pyrochlore V2Dy2O7 | PBEsol+DMFT at 600 K (remark: 4f levels left out) | magnetic ions' share of the states at the poorer edge of that gap: 84 %